DFT results

Within r²SCAN+rVV10, KTaCl6 (C2/c) is found to have a cell volume of 830.1 Å³ and a number of formula units Z of 4.
Zr4Co7Ge6 (Im-3m) was studied in PBE, where its cell volume equals 489.5 Å³, its number of formula units Z equals 2 and its volume per atom equals 14.40 Å³.
AgGaSTe (I212121) was studied in MS-PBEl, where its cell volume (16 atoms) equals 420.1 Å³ and its volume per atom equals 26.25 Å³.
Ti2IrRh (Fm-3m) was studied in PET-OMat-S (machine-learned potential), where its cell volume equals 240.8 Å³, its number of atoms in the cell equals 16 and its volume per atom equals 15.05 Å³.
Within r2SCAN, PbZr2O6 (P21/c) is found to have a cell volume (Z = 4) of 444.2 Å³.
Within PBEsol, zinc-blende GaN (F-43m) is found to have a cell volume (Z = 4) of 91.01 Å³ and a volume per atom of 11.38 Å³.
luzonite-type InGa3N4 was studied in SCAN+rVV10, where its cell volume equals 98.24 Å³ and its number of formula units Z equals 1.
Within r2SCAN, ScPd7Ge2 (I4/mmm) is found to have a cell volume (20 atoms) of 322.0 Å³.
Ru2PtNi (P3m1) was studied in SevenNet-0 (machine-learned potential), where its cell volume (Z = 1) equals 53.92 Å³.
MgZn4SeTe4 (Cm) was studied in PBEsol, where its cell volume equals 553.5 Å³ and its number of formula units Z equals 2.
InGeSb2 (R-3m) was studied in r2SCAN, where its cell volume (hexagonal axes, Z = 3) equals 313.5 Å³ and its volume per atom equals 26.13 Å³.
GaAl3N2Sb2 (Cmm2) was studied in PBEsol, where its cell volume (16 atoms) equals 297.5 Å³ and its volume per atom equals 18.59 Å³.
Y2Rh3Si (P63/mmc) was studied in PET-OMat-S (machine-learned potential), where its cell volume equals 210.0 Å³, its number of atoms in the cell equals 12 and its volume per atom equals 17.50 Å³.
thallium metaniobate (P4mm) was studied in r²SCANh, where its cell volume (Z = 1) equals 80.40 Å³.
rock-salt indium(III) nitride was studied in PBE, where its cell volume equals 105.8 Å³, its number of atoms in the cell equals 8 and its volume per atom equals 13.22 Å³.
NaBa2N (P63/mmc) was studied in r2SCAN, where its cell volume (Z = 2) equals 293.0 Å³.
NiFe5O9 (P-1) was studied in r²SCAN+U, where its cell volume (Z = 2) equals 300.6 Å³.
Within MACE-MPA-0 (machine-learned potential), La2Cu2Se5 (P42/m) is found to have a cell volume (Z = 2) of 453.3 Å³.
Ba5Bi2P (C2/c) was studied in r²SCAN+rVV10, where its cell volume equals 1398 Å³ and its number of atoms in the cell equals 32.
indium(II) selenide (C2/m) was studied in rVV10 (remark: doubtful: it relaxed to a cell whose proportions differ from the given one's by over 8%), where its cell volume (Z = 4) equals 223.6 Å³ and its volume per atom equals 27.96 Å³.
LuIn2GaO6 (P-6m2) was studied in PBEsol, where its cell volume (Z = 1) equals 127.6 Å³ and its volume per atom equals 12.76 Å³.
MnFe2Ni3 (P4/nmm) was studied in PBEsol, where its cell volume (Z = 2) equals 128.6 Å³ and its volume per atom equals 10.71 Å³.
Within r2SCAN, CsLiHgF6 (P3m1) (remark: doubtful: two programs disagree under PBEsol) is found to have a cell volume of 175.6 Å³, a number of formula units Z of 1 and a volume per atom of 19.51 Å³.
Within PBE0, Cu2ScAlS4 (I-42m) is found to have a cell volume of 317.6 Å³ and a number of atoms in the cell of 16.
zinc-blende GaSb (F-43m) was studied in AFQMC, where its cell volume equals 224.9 Å³, its number of formula units Z equals 4 and its volume per atom equals 28.11 Å³.
LiCuAg3Zn4 (Imm2) was studied in HISS, where its cell volume (Z = 2) equals 272.8 Å³ and its volume per atom equals 15.15 Å³.
MgVI4 (P2/m) was studied in rVV10, where its cell volume (6 atoms) equals 200.2 Å³.
Mg3Sb2O8 (R-3m) was studied in OFR2, where its cell volume (hexagonal axes) equals 463.3 Å³ and its number of formula units Z equals 3.
PbZnS2 (Pmn21) was studied in r2SCAN, where its cell volume (8 atoms) equals 202.3 Å³ and its volume per atom equals 25.29 Å³.
Within PBEsol, Pb4STe3 (R3m) is found to have a cell volume (hexagonal axes, 24 atoms) of 776.7 Å³ and a volume per atom of 32.36 Å³.
Within rVV10, W2Pt2Se5Te3 (P3m1) is found to have a cell volume (12 atoms) of 290.5 Å³.
Mg6In2C (P4/mmm) was studied in PBEsol, where its cell volume (9 atoms) equals 177.3 Å³ and its volume per atom equals 19.70 Å³.